Calculated properties

formula & symmetry & theory & lowest d–d excitation energy from the Bethe–Salpeter equation [eV] \\
\hline
CaVO2 & R-3m & the spin-polarised Bethe-Salpeter equation (on G0W0's levels from HSE06) & 1.47 \\